Ca2Mg3Au2 (No. 12) by r²SCAN → volume of the unit cell 332.9 Å³, number of formula units Z 2
KLaCrO4 (No. 107) by MACE-MPA-0 (machine-learned potential) → volume of the unit cell 189.1 Å³, number of formula units Z 2
HfZr2SnSe8 (No. 82) by MACE-MPA-0 (machine-learned potential) → volume of the unit cell 589.7 Å³, number of formula units Z 2, volume per atom 24.57 Å³
Y7As3Se6 (R-3) by r²SCAN → volume of the unit cell (hexagonal axes) 1316 Å³, number of atoms in the cell 48
wurtzite AlN (P63mc) by MEAM (force field) → volume of the unit cell (4 atoms) 41.76 Å³, volume per atom 10.44 Å³
Zr4Ti4Ag3Au (No. 107) by r²SCAN → volume of the unit cell (24 atoms) 458.3 Å³
Al3GaAs4 (No. 215) by GGA-PBEsol → volume of the unit cell 183.9 Å³, number of formula units Z 1
Li2CuAlP2 (No. 115) by r2SCAN+rVV10 → volume of the unit cell (Z = 1) 88.14 Å³
BaSrS3 (No. 109) by PBEsol+D3(BJ) → volume of the unit cell 506.9 Å³, number of formula units Z 4
Ag7Al (No. 225) by GGA-PBEsol → volume of the unit cell 526.5 Å³, number of formula units Z 4, volume per atom 16.45 Å³
K2V4O9 (No. 2) by r2SCAN+U → volume of the unit cell 485.1 Å³, number of formula units Z 2
Bi15CuTi15MoO56 (No. 5) by r²SCAN → volume of the unit cell (176 atoms) 2262 Å³